Simulation summary

[r²SCAN with spin–orbit coupling] Ba3SnO [Imma] (remark: The undoped crystal's own electrons and holes change the coefficient by 10 μV/K or more up to 10¹⁹ per cm³ at 300 K, up to 10²⁰ at 600 K and up to 10²⁰ at 900 K, and the second set's often at heavier doping and lower temperature too. Those values hang on the gap, and on giving electrons and holes the same relaxation time. r2SCAN can close a real gap): undoped conductivity over relaxation time (a, 300 K) = 1.7 ×10¹⁸ per Ω m s, undoped conductivity over relaxation time (a, 600 K) = 4.5 ×10¹⁸ per Ω m s, undoped conductivity over relaxation time (a, 900 K) = 7.7 ×10¹⁸ per Ω m s, undoped conductivity over relaxation time (b, 300 K) = 1.7 ×10¹⁸ per Ω m s, undoped conductivity over relaxation time (b, 600 K) = 4.4 ×10¹⁸ per Ω m s, undoped conductivity over relaxation time (b, 900 K) = 7.5 ×10¹⁸ per Ω m s
[hybrid DFT (HSE06)] PrBi (praseodymium monobismuthide) [#225]: undoped conductivity over relaxation time (300 K) = 100 ×10¹⁸ per Ω m s, undoped conductivity over relaxation time (600 K) = 110 ×10¹⁸ per Ω m s, undoped conductivity over relaxation time (900 K) = 110 ×10¹⁸ per Ω m s
[r²SCAN with spin–orbit coupling] La2Zn6Ge3 [#189] (remark: The undoped crystal's own electrons and holes change the coefficient by 10 μV/K or more up to 10²⁰ per cm³ at 300 K, up to 10²⁰ at 600 K and up to 10²¹ at 900 K, and the second set's often at heavier doping and lower temperature too. Those values, of which some even have their sign reversed, hang on the overlap, and on giving electrons and holes the same relaxation time. r2SCAN can close a real gap. HSE06 gives these bands no gap): undoped conductivity over relaxation time (a, 300 K) = 33 ×10¹⁸ per Ω m s, undoped conductivity over relaxation time (a, 600 K) = 36 ×10¹⁸ per Ω m s, undoped conductivity over relaxation time (a, 900 K) = 41 ×10¹⁸ per Ω m s, undoped conductivity over relaxation time (c, 300 K) = 51 ×10¹⁸ per Ω m s, undoped conductivity over relaxation time (c, 600 K) = 57 ×10¹⁸ per Ω m s, undoped conductivity over relaxation time (c, 900 K) = 65 ×10¹⁸ per Ω m s
[HSE06 with spin–orbit coupling] CdGeAsP [#9]: undoped conductivity over relaxation time (600 K) = 7.7e-05 ×10¹⁸ per Ω m s, undoped conductivity over relaxation time (900 K) = 0.0049 ×10¹⁸ per Ω m s
[HSE06 with spin–orbit coupling] ordered GeSe0.5S0.5 [#160]: undoped conductivity over relaxation time (300 K) = 1.2e-05 ×10¹⁸ per Ω m s, undoped conductivity over relaxation time (600 K) = 0.018 ×10¹⁸ per Ω m s, undoped conductivity over relaxation time (900 K) = 0.25 ×10¹⁸ per Ω m s
[HSE06 with spin–orbit coupling] Cd2Sn2As3P [#5]: undoped conductivity over relaxation time (best conducting, 300 K) = 5.3e-05 ×10¹⁸ per Ω m s, undoped conductivity over relaxation time (best conducting, 600 K) = 0.021 ×10¹⁸ per Ω m s, undoped conductivity over relaxation time (best conducting, 900 K) = 0.20 ×10¹⁸ per Ω m s, undoped conductivity over relaxation time (second, 300 K) = 4.3e-05 ×10¹⁸ per Ω m s, undoped conductivity over relaxation time (second, 600 K) = 0.018 ×10¹⁸ per Ω m s, undoped conductivity over relaxation time (second, 900 K) = 0.18 ×10¹⁸ per Ω m s
[r²SCAN with spin–orbit coupling] SrCuTeF [#129]: undoped conductivity over relaxation time (900 K) = 0.00017 ×10¹⁸ per Ω m s
[HSE06 with spin–orbit coupling] Cu2CdGeTeS3 [Cm]: undoped conductivity over relaxation time (best conducting, 600 K) = 6e-05 ×10¹⁸ per Ω m s, undoped conductivity over relaxation time (best conducting, 900 K) = 0.0055 ×10¹⁸ per Ω m s, undoped conductivity over relaxation time (second, 600 K) = 5.1e-05 ×10¹⁸ per Ω m s, undoped conductivity over relaxation time (second, 900 K) = 0.0044 ×10¹⁸ per Ω m s, undoped conductivity over relaxation time (third, 600 K) = 3.7e-05 ×10¹⁸ per Ω m s, undoped conductivity over relaxation time (third, 900 K) = 0.0033 ×10¹⁸ per Ω m s
[r²SCAN with spin–orbit coupling] Ag2HgGeSeS3 [#8] (remark: The undoped crystal's own electrons and holes change the coefficient by 10 μV/K or more up to 10¹⁹ per cm³ at 600 K and up to 10²⁰ at 900 K, and the second set's often at heavier doping and lower temperature too. Those values, of which some even have their sign reversed, hang on the gap, and on giving electrons and holes the same relaxation time. r2SCAN usually makes a gap too narrow. HSE06 gives these bands a gap of 1.04 eV): undoped conductivity over relaxation time (300 K) = 0.00066 ×10¹⁸ per Ω m s, undoped conductivity over relaxation time (600 K) = 0.11 ×10¹⁸ per Ω m s, undoped conductivity over relaxation time (900 K) = 0.73 ×10¹⁸ per Ω m s
[HSE06 with spin–orbit coupling] SrAuScTe3 [#11]: undoped conductivity over relaxation time (third, 300 K) = 6.1e-06 ×10¹⁸ per Ω m s, undoped conductivity over relaxation time (third, 600 K) = 0.0043 ×10¹⁸ per Ω m s, undoped conductivity over relaxation time (third, 900 K) = 0.049 ×10¹⁸ per Ω m s
[HSE06 with spin–orbit coupling] Bi2Sn2Se5 [#164]: undoped conductivity over relaxation time (300 K) = 0.11 ×10¹⁸ per Ω m s, undoped conductivity over relaxation time (600 K) = 1.2 ×10¹⁸ per Ω m s, undoped conductivity over relaxation time (900 K) = 3.3 ×10¹⁸ per Ω m s
[r²SCAN with spin–orbit coupling] alpha-NaFeO2-type SrHfN2 [R-3m] (remark: The undoped crystal's own electrons and holes change the coefficient by 10 μV/K or more up to 10¹⁸ per cm³ at 600 K and up to 10¹⁹ at 900 K, and the second set's often at heavier doping and lower temperature too. Those values, of which some even have their sign reversed, hang on the gap, and on giving electrons and holes the same relaxation time. r2SCAN usually makes a gap too narrow. HSE06 gives these bands a gap of 1.13 eV): undoped conductivity over relaxation time (300 K) = 2e-05 ×10¹⁸ per Ω m s, undoped conductivity over relaxation time (600 K) = 0.020 ×10¹⁸ per Ω m s, undoped conductivity over relaxation time (900 K) = 0.27 ×10¹⁸ per Ω m s
[r²SCAN with spin–orbit coupling] ordered Hg0.25Zn0.75Se [#31]: undoped conductivity over relaxation time (600 K) = 0.00010 ×10¹⁸ per Ω m s, undoped conductivity over relaxation time (900 K) = 0.0063 ×10¹⁸ per Ω m s
[r²SCAN with spin–orbit coupling] CuIn2PS2 [I-4m2] (remark: The undoped crystal's own electrons and holes change the coefficient by 10 μV/K or more up to 10¹⁸ per cm³ at 300 K, up to 10¹⁹ at 600 K and up to 10²⁰ at 900 K, and the second set's often at heavier doping and lower temperature too. Those values, of which some even have their sign reversed, hang on the gap, and on giving electrons and holes the same relaxation time. r2SCAN usually makes a gap too narrow. HSE06 gives these bands a gap of 0.97 eV): undoped conductivity over relaxation time (a, 300 K) = 0.024 ×10¹⁸ per Ω m s, undoped conductivity over relaxation time (a, 600 K) = 0.48 ×10¹⁸ per Ω m s, undoped conductivity over relaxation time (a, 900 K) = 1.6 ×10¹⁸ per Ω m s, undoped conductivity over relaxation time (c, 600 K) = 0.58 ×10¹⁸ per Ω m s, undoped conductivity over relaxation time (c, 900 K) = 1.8 ×10¹⁸ per Ω m s
[r²SCAN with spin–orbit coupling] SiAs2Te4 [#166] (remark: The undoped crystal's own electrons and holes change the coefficient by 10 μV/K or more up to 10²⁰ per cm³ at 300 K, up to 10²⁰ at 600 K and up to 10²¹ at 900 K, and the second set's often at heavier doping and lower temperature too. Those values, of which some even have their sign reversed, hang on the overlap, and on giving electrons and holes the same relaxation time. r2SCAN can close a real gap. HSE06 gives these bands a gap of 0.02 eV): undoped conductivity over relaxation time (a, 300 K) = 15 ×10¹⁸ per Ω m s, undoped conductivity over relaxation time (a, 600 K) = 28 ×10¹⁸ per Ω m s, undoped conductivity over relaxation time (c, 300 K) = 8.3 ×10¹⁸ per Ω m s, undoped conductivity over relaxation time (c, 600 K) = 16 ×10¹⁸ per Ω m s
[HSE06 with spin–orbit coupling] HfPdSi [Pnma]: undoped conductivity over relaxation time (a, 300 K) = 23 ×10¹⁸ per Ω m s, undoped conductivity over relaxation time (a, 600 K) = 25 ×10¹⁸ per Ω m s, undoped conductivity over relaxation time (a, 900 K) = 29 ×10¹⁸ per Ω m s, undoped conductivity over relaxation time (b, 300 K) = 34 ×10¹⁸ per Ω m s, undoped conductivity over relaxation time (b, 600 K) = 38 ×10¹⁸ per Ω m s, undoped conductivity over relaxation time (b, 900 K) = 45 ×10¹⁸ per Ω m s